First-principles data

Crystal, Space group, Functional, Remark, Result
Ti₂CO, #160, PET-OMAD-S (machine-learned potential), -, "cell volume V (hexagonal axes, 12 atoms) 117.1 Å³; volume per atom 9.761 Å³"
Bi2Te, P4/nmm, PBE+D3(BJ), -, cell volume V (6 atoms) 180.0 Å³; volume per atom 30.00 Å³
TiSiO₄, #216, SevenNet-l3i5+D3(BJ) (machine-learned potential), -, cell volume V 500.1 Å³; number of atoms in the cell 24; volume per atom 20.84 Å³
Y₂AsTe, #166, r²SCAN, -, cell volume V (hexagonal axes) 323.8 Å³; number of formula units Z 3
Mn3NCl3, Pm-3m, PET-OMat-S (machine-learned potential), -, cell volume V 122.5 Å³; number of formula units Z 1; volume per atom 17.50 Å³
ordered Zn₀.₅Cd₀.₅Sb₂, #7, PET-OMat-S (machine-learned potential), -, cell volume V (12 atoms) 418.7 Å³
La₅CaSe₆, #12, r²SCAN+rVV10, -, cell volume V 665.0 Å³; number of formula units Z 2
Pt₂NbMg, #123, r²SCAN-L, -, cell volume V 64.08 Å³; number of atoms in the cell 4
Nb4Mo5, I4/mmm, PBEsol, -, cell volume V (Z = 2) 291.1 Å³
Al₂ScInO₆, #8, r²SCAN, -, cell volume V (Z = 2) 216.6 Å³
fcc Ru, -, r²SCAN+rVV10, -, cell volume V (4 atoms) 54.07 Å³; volume per atom 13.52 Å³
Lu(BF4)F2, I-4, r²SCAN, -, cell volume V 205.9 Å³; number of atoms in the cell 16; volume per atom 12.87 Å³
Nb5W2, I4/mmm, r²SCAN, -, cell volume V (14 atoms) 242.0 Å³; volume per atom 17.29 Å³
Rb₂S₃, #36, PET-OMat-S (machine-learned potential), -, cell volume V (20 atoms) 642.3 Å³
SnO₂, #137, rigid-ion Morse (force field), -, cell volume V 70.58 Å³; number of formula units Z 2
TiNbSi2As2, P4mm, TPSS, -, cell volume V 95.19 Å³; number of atoms in the cell 6; volume per atom 15.86 Å³
Zr₄C₃N, #166, r²SCAN, -, cell volume V (hexagonal axes) 308.4 Å³; number of formula units Z 3
As₄S₃, #11, r²SCAN+rVV10, -, cell volume V 372.7 Å³; number of atoms in the cell 14; volume per atom 26.62 Å³
Sn₃InLiK₂Cs₂, #1, r²SCAN, -, cell volume V 380.0 Å³; number of atoms in the cell 9
Pb₂AsVO₆, #25, SevenNet-0 (machine-learned potential), doubtful: it relaxed to a cell whose proportions differ from the given one's by over 8%, cell volume V (Z = 1) 148.3 Å³
InMgLi₂, #225, PET-OMAD-S (machine-learned potential), -, cell volume V 292.7 Å³; number of atoms in the cell 16
Ni₂MoMgC, #123, r²SCAN, -, cell volume V (5 atoms) 61.10 Å³
TaKO₃, #221, HSE06, -, cell volume V 63.35 Å³; number of atoms in the cell 5; volume per atom 12.67 Å³
TiFeAs, #189, TM, doubtful, cell volume V 129.7 Å³; number of atoms in the cell 9; volume per atom 14.41 Å³
Ga₃InS₂Se₄, #1, HSE06, -, cell volume V 258.1 Å³; number of formula units Z 1
NiPtCoFe, #47, LDA, -, cell volume V 46.24 Å³; number of atoms in the cell 4
Cd₂SeTe, #156, bond-order (force field), -, cell volume V 122.7 Å³; number of formula units Z 1; volume per atom 30.67 Å³
ordered NiSb₀.₅P₀.₅, #62, r²SCAN+rVV10, -, cell volume V 234.1 Å³; number of atoms in the cell 16
RuYGeSi₂, #42, r²SCAN+SOC, -, cell volume V 351.5 Å³; number of formula units Z 4
Cu2Ag2SnSb, P4mm, r²SCAN, -, cell volume V (Z = 1) 109.3 Å³
SiN₂, #205, r²SCAN, -, cell volume V 87.48 Å³; number of formula units Z 4; volume per atom 7.290 Å³
body-centered cubic Mg, -, SevenNet-0 (machine-learned potential), -, cell volume V (2 atoms) 45.58 Å³